Computed values

Within r²SCAN shifted to the HSE06 gap, orthorhombic Pb6O10B3F in Pbcm is found to have a n (E ∥ a, λ = 589 nm) of 2.07, a refractive index along the b axis at 589 nm of 2.16 and a refractive index for 589 nm light polarised parallel to the c-axis of 2.13.